First-principles data

Calculations on Li4FeP6O18 (space group #1) with r2SCAN+U yield a magnetic moment of 0.14 μB per atom.
Calculations on Ag3CoCl2F6 (space group #2) with r2SCAN+U yield a magnetic moment of 0.00 μB per atom.
With r²SCAN, we obtain for the Ti-Ni-Pd compound TiNiPd (space group #129) a magnetic moment of 0.00 μB per atom.
Calculations on ytterbium vanadate (space group #141) with r²SCAN yield a magnetic moment of 0.17 μB per atom.
Calculations on CePO4 (space group P21/c) with revTPSS yield a magnetic moment of 0.17 μB per atom.
Calculations on the scandium titanium nitride Sc5Ti10N18 (space group #12) with r²SCAN yield a magnetic moment of 0.00 μB per atom.
With r2SCAN+U, we obtain for the thallium nickel oxide Tl2NiO4 (space group #46) a magnetic moment of 0.00 μB per atom.
With r²SCAN, we obtain for BaVSeS2 (space group #38) a magnetic moment of 0.20 μB per atom.
Calculations on Cs3PuO4(OH)2·3H2O (space group #15) with r²SCAN yield a magnetic moment of 0.05 μB per atom.
With r2SCAN+U, we obtain for BiCoIrO6 (space group P42nm) a magnetic moment of 0.00 μB per atom.
Calculations on the (110) surface of Co2AlSi (space group Fm-3m) (7.9 Å film) with WC yield a magnetic moment of 0.00 μB per atom.
Calculations on the tin vanadium molybdenum selenide Sn2VMo2Se10 (space group #164) with r2SCAN+rVV10 yield a magnetic moment of 0.10 μB per atom.
Calculations on the neptunium chromium germanide NpCr2Ge2 (space group #139) with r²SCAN yield a magnetic moment of 0.75 μB per atom.
With r²SCAN, we obtain for the palladium boride Pd3B2 (space group #167) a magnetic moment of 0.00 μB per atom.
Calculations on the manganese rhodium arsenide Mn5Rh6As (space group #71) with r²SCAN yield a magnetic moment of 1.86 μB per atom.
With r²SCAN, we obtain for the Y-Co-Ir compound Y4Co19Ir (space group #71) a magnetic moment of 1.31 μB per atom.
Calculations on edgarbaileyite (Hg6Si2O7) with r²SCAN yield a magnetic moment of 0.00 μB per atom.
With r2SCAN+rVV10, we obtain for BaMnGeS4 (space group #43) a magnetic moment of 0.00 μB per atom.
With r²SCAN, we obtain for CsSiNH4F14 (space group #4) a magnetic moment of 0.00 μB per atom.
Calculations on the cesium sodium titanium bromide CsNa2TiBr6 (space group #1) with r2SCAN+U+rVV10 yield a magnetic moment of 0.10 μB per atom.
With r2SCAN+U, we obtain for Ca3Cr2(SeO3)6 (space group #167) a magnetic moment of 0.21 μB per atom.
With r2SCAN+rVV10, we obtain for Ni3In (space group P63/mmc) (-2.4% uniaxial strain along [1-100]) a magnetic moment of 0.21 μB per atom.
With r²SCAN, we obtain for Sc3Mg (space group P63/mmc) a magnetic moment of 0.44 μB per atom.
Calculations on the zirconium titanium nickel antimonide Zr3Ti3NiSb2 (space group #189) with r²SCAN yield a magnetic moment of 0.00 μB per atom.